{"compound": "monoclinic titanium niobate", "space_group": "Cm", "method": "r²SCAN", "E(VB) − E(VB−1) [eV]": 0.21}
{"compound": "monoclinic C₉H₁₀BrNO", "space_group": "Cc", "method": "r²SCAN+rVV10", "E(VB) − E(VB−1) [eV]": 0.00}
{"compound": "Cs4Tc6S13", "space_group": "C2/c", "method": "r²SCAN+rVV10", "E(VB) − E(VB−1) [eV]": 0.05}
{"compound": "monoclinic C₁₀H₁₂N₆O", "space_group": "C2/c", "method": "r²SCAN+rVV10", "E(VB) − E(VB−1) [eV]": 0.55}
{"compound": "rhombohedral SrLaAsSe", "space_group": "R3m", "method": "r²SCAN+rVV10", "E(VB) − E(VB−1) [eV]": 0.00}
{"compound": "monoclinic CsAgBaBr₄", "space_group": "P2₁/m", "method": "r²SCAN+rVV10", "E(VB) − E(VB−1) [eV]": 0.00}
{"compound": "monoclinic C₁₂H₁₄CdCl₂N₂", "space_group": "P2₁/c", "method": "r²SCAN+rVV10", "E(VB) − E(VB−1) [eV]": 0.00}
{"compound": "monoclinic Sc₂GeO₅", "space_group": "C2/c", "method": "r²SCAN", "E(VB) − E(VB−1) [eV]": 0.06}
{"compound": "monoclinic AgInAl₄Te₈", "space_group": "C2", "method": "r²SCAN+rVV10", "E(VB) − E(VB−1) [eV]": 0.04}
{"compound": "KRaBiTeO6", "space_group": "P4/nmm", "method": "r²SCAN", "E(VB) − E(VB−1) [eV]": 0.00}
{"compound": "triclinic C₁₅H₁₅Br₂NO₄", "space_group": "P-1", "method": "r²SCAN+rVV10", "E(VB) − E(VB−1) [eV]": 0.17}
{"compound": "NaPtPS4", "space_group": "I4/mcm", "method": "r²SCAN", "E(VB) − E(VB−1) [eV]": 0.43}
{"compound": "type-VIII clathrate elemental silicon", "method": "r²SCAN", "E(VB) − E(VB−1) [eV]": 0.00}
{"compound": "trigonal InHfSbO₆", "space_group": "P-31c", "method": "r²SCAN", "E(VB) − E(VB−1) [eV]": 0.00}
{"compound": "rhombohedral Rb₂KAu₃As₂", "space_group": "R-3m", "method": "r²SCAN+rVV10", "E(VB) − E(VB−1) [eV]": 0.13}
{"compound": "tetragonal CuAuAl₂Se₄", "space_group": "I-42m", "method": "r²SCAN", "E(VB) − E(VB−1) [eV]": 0.00}